First-principles data

Task: estimate the r2SCAN+U+rVV10 result for CsNiBr₃ (cesium nickel tribromide) [P6₃/mmc].
Answer: mean vibrational wavenumber of the Cs sublattice 52 cm^-1, mean vibrational wavenumber of the Ni sublattice 156 cm^-1 and mean vibrational wavenumber of the Br sublattice 106 cm^-1

Task: estimate the HSE06+SOC result for SiGe (93.75% Ge)/InAlP (50% In), pseudomorphic on Ge(110).
Answer: valence band lineup (first layer measured from the second layer) 1.287 eV, calculated energy gap of the first layer 0.740 eV and calculated energy gap of the second layer 2.166 eV

Task: estimate the r²SCAN result for WO₃ (tungstic oxide) [Pbcm].
Answer: K 156 GPa
When WO3 (P21/c) is measured, the bulk modulus is 27 GPa.

Task: estimate the r²SCAN result for Fe₂Ni₃ [I4/mmm].
Answer: area-weighted mean surface energy from the Wulff construction 2.433 J m⁻², fraction of the Wulff shape covered by the predominant {hkl} family 42 %, flatness of the Wulff polyhedron 1.03, degree of elongation of the equilibrium particle shape 1, sphericity Ψ of the equilibrium particle shape 0.96 and formation energy E_f of 5 nm NPs 0.126 eV per atom